First-principles data

compound  symmetry  system  functional  result
CrSb3SeS7  R3m, rhombohedral  -  PBEsol+DMFT  maximum long-time d-shell magnetic moment in the paramagnetic phase 2.459 μB; instantaneous d-shell moment (maximum over sites) 2.884 μB
ordered FeGa0.5Al0.5  Fm-3m, cubic  neutral Fe-on-Al antisite, 32-atom supercell  PBEsol+DMFT  maximum long-time d-shell magnetic moment in the paramagnetic phase 2.186 μB; instantaneous d-shell moment (maximum over sites) 2.519 μB
Ti6O  P-31m, trigonal  (11-20)-plane biaxial strain: +2%  PBEsol+DMFT  maximum long-time d-shell magnetic moment in the paramagnetic phase 0.149 μB; instantaneous d-shell moment (maximum over sites) 1.655 μB; quasiparticle mass enhancement 1.260
Al4PtCo2Ir  R-3m, rhombohedral  -  PBEsol+DMFT  maximum long-time d-shell magnetic moment in the paramagnetic phase 0.525 μB; instantaneous d-shell moment (maximum over sites) 1.401 μB; quasiparticle mass enhancement 1.901
NiV3Hf2  R-3m, rhombohedral  keeping the Ta2V3Ni lattice  PBEsol+DMFT  maximum long-time d-shell magnetic moment in the paramagnetic phase 0.227 μB; instantaneous d-shell moment (maximum over sites) 1.889 μB; quasiparticle mass enhancement 1.226
MAX-phase GaNb2C  -  (11-20)-plane biaxial strain: -1.2%  PBEsol+DMFT  maximum long-time d-shell magnetic moment in the paramagnetic phase 0.083 μB; instantaneous d-shell moment (maximum over sites) 1.693 μB; quasiparticle mass enhancement 1.081
L12 NbZn3  Pm-3m  -  PBEsol+DMFT  maximum long-time d-shell magnetic moment in the paramagnetic phase 0.158 μB; instantaneous d-shell moment (maximum over sites) 1.777 μB; quasiparticle mass enhancement 1.138
ordered TiI2.5Br0.5  Amm2, orthorhombic  (001)-plane biaxial strain: +2%  PBEsol+DMFT  maximum long-time d-shell magnetic moment in the paramagnetic phase 0.747 μB; instantaneous d-shell moment (maximum over sites) 1.554 μB; quasiparticle mass enhancement 1.898
Ga2Fe2YC  P4/mmm, tetragonal  -  PBEsol+DMFT  maximum long-time d-shell magnetic moment in the paramagnetic phase 0.456 μB; instantaneous d-shell moment (maximum over sites) 1.787 μB; quasiparticle mass enhancement 1.438
Hf4NiGaN2  P-6m2  on the lattice of Hf4ZnGaN2  PBEsol+DMFT  maximum long-time d-shell magnetic moment in the paramagnetic phase 0.091 μB; instantaneous d-shell moment (maximum over sites) 1.051 μB; quasiparticle mass enhancement 1.086
Na2SiMoN4  I-4, tetragonal  keeping the Na2GeMoN4 lattice  PBEsol+DMFT  maximum long-time d-shell magnetic moment in the paramagnetic phase 0.052 μB; instantaneous d-shell moment (maximum over sites) 1.653 μB
NiGe4  P3121, trigonal  -  PBEsol+DMFT  maximum long-time d-shell magnetic moment in the paramagnetic phase 0.051 μB; instantaneous d-shell moment (maximum over sites) 1.001 μB; quasiparticle mass enhancement 1.068